Simulation summary

crystal  symmetry  functional  result
NbAlY2O7  Cm, monoclinic  DFT-r2SCAN  unit cell volume (Z = 2) 321.9 Å³; volume per atom 14.63 Å³
CdSrO2  P3m1, trigonal  DFT-r2SCAN  unit cell volume (4 atoms) 67.76 Å³
Si  Pm-3m  r2SCAN+D4  unit cell volume 15.92 Å³; number of atoms in the cell 1; volume per atom 15.92 Å³
SnCoSc2Ge  C2/m, monoclinic  DFT-HSE06  unit cell volume 367.7 Å³; number of formula units Z 4
Mo6C5  C2/m, monoclinic  DFT (LDA)  unit cell volume 240.1 Å³; number of atoms in the cell 22
Pd7RhSe4S4  P-4  DFT-r2SCAN  unit cell volume 298.4 Å³; number of formula units Z 1
Mn4NbZr  P-3m1, trigonal  MACE-MPA-0 (machine-learned potential)  unit cell volume 166.3 Å³; number of formula units Z 2; volume per atom 13.86 Å³
BaO2  Immm, orthorhombic  DFT-HSE06  unit cell volume 109.6 Å³; number of formula units Z 2; volume per atom 18.27 Å³
AuCuPb2O4  P4/mmm, tetragonal  DFT-PBEsol  unit cell volume (Z = 1) 121.8 Å³; volume per atom 15.23 Å³
CrScMgS4  Imma, orthorhombic  DFT-r2SCAN  unit cell volume 566.4 Å³; number of formula units Z 4
Ni2YGeAs  Fmm2, orthorhombic  MS-B86bl  unit cell volume 316.8 Å³; number of formula units Z 4
VCsCl6  F-43m, cubic  DFT-r2SCAN  unit cell volume (Z = 4) 1048 Å³
IrTe2  C2/m, monoclinic  optB88-vdW  unit cell volume 460.2 Å³; number of formula units Z 6
Ti3HfC2N2  P4/mmm, tetragonal  DFT-PBEsol  unit cell volume 81.85 Å³; number of atoms in the cell 8; volume per atom 10.23 Å³
Ba2BiTaO6  C2/m  DFT-PBEsol  unit cell volume 310.7 Å³; number of formula units Z 2
Zn2AuHf  Immm, orthorhombic  DFT-PBEsol  unit cell volume (Z = 2) 127.5 Å³
SnAgPdLu  F-43m, cubic  DFT-r2SCAN  unit cell volume (Z = 4) 309.8 Å³; volume per atom 19.36 Å³
Ti2MnO5  Cmcm, orthorhombic  DFT-PBE  unit cell volume (Z = 4) 381.8 Å³
Al5Co4Ta  P4/mmm, tetragonal  vdW-DF2  unit cell volume (10 atoms) 131.3 Å³
Ni2Fe3MnGe2  Fmmm, orthorhombic  DFT-PBEsol  unit cell volume (Z = 4) 366.5 Å³
Ba3Th3Sb2As4  P-3m1  r2SCAN+rVV10  unit cell volume 401.6 Å³; number of atoms in the cell 12
Ga2IrLa  Cmcm, orthorhombic  DFT-r2SCAN  unit cell volume 326.2 Å³; number of formula units Z 4
Ga4InAs5  I-4m2, tetragonal  DFT-PBEsol  unit cell volume 474.1 Å³; number of formula units Z 2; volume per atom 23.71 Å³
L12 TiCo3  Pm-3m  AM05  unit cell volume 44.38 Å³; number of formula units Z 1